Computed values

Within r2SCAN meta-GGA, intermetallic CoCuAl (P3m1) is found to have a unit cell volume of 74.67 Å³, a number of atoms in the cell of 6 and a volume per atom of 12.45 Å³.
manganese iron nickel phosphide (Mn2Fe3Ni9P7) (P-6) was studied in r2SCAN meta-GGA, where its unit cell volume equals 237.3 Å³ and its number of atoms in the cell equals 21.
Na2N2C2SO (Pm) was studied in rVV10, where its unit cell volume equals 134.5 Å³, its number of formula units Z equals 1 and its volume per atom equals 16.81 Å³.
PdTe2 (palladium ditelluride) (Pa-3) was studied in DFT-LDA, where its unit cell volume equals 278.9 Å³ and its number of formula units Z equals 4.
TaNb2CN2 (Immm) was studied in DFT (PBE), where its volume of the conventional unit cell equals 132.0 Å³ and its number of atoms in the cell equals 12.
Cr2Se3 (chromium(III) selenide) (R-3) was studied in MACE-MPA-0 (machine-learned potential), where its cell volume V (hexagonal axes, 30 atoms) equals 625.5 Å³ and its volume per atom equals 20.85 Å³.
Within r²SCANh, Li2SO4 (lithium sulfate) (I-42m) is found to have a cell volume V of 146.4 Å³ and a number of atoms in the cell of 14.
Within HSE12s, AcLaTl2Se2S2 (P2/m) is found to have a unit cell volume (8 atoms) of 256.7 Å³.
intermetallic Hf3TaNi2 (Fmm2) was studied in r2SCAN meta-GGA, where its conventional cell volume equals 408.2 Å³ and its number of atoms in the cell equals 24.
Within HSE06 hybrid DFT, Cu2ZnSnSe3S (Cm) is found to have a unit cell volume (Z = 2) of 361.5 Å³.
silver tantalum telluride (Ag3TaTe4) (P-43m) was studied in r2SCAN meta-GGA, where its volume of the unit cell equals 267.7 Å³ and its number of atoms in the cell equals 8.
Within r2SCAN meta-GGA, PbBi2O6 (P-31m) is found to have a conventional cell volume of 144.3 Å³, a number of formula units Z of 1 and a volume per atom of 16.03 Å³.
Within r2SCAN meta-GGA, intermetallic Ti6FeZn5 (Immm) is found to have a cell volume (24 atoms) of 361.2 Å³.
Within EAM (force field), intermetallic PtCuAl (P3m1) (remark: doubtful: it relaxed to a cell whose proportions differ from the given one's by over 8%) is found to have a unit cell volume of 41.97 Å³ and a number of formula units Z of 1.
Within DFT (PBEsol), rocksalt silver fluoride (Fm-3m) is found to have a unit-cell volume of 116.7 Å³, a number of atoms in the cell of 8 and a volume per atom of 14.58 Å³.
intermetallic Sr3Ga2SnPb (Imm2) was studied in MS-PBEl, where its unit cell volume (14 atoms) equals 451.4 Å³ and its volume per atom equals 32.24 Å³.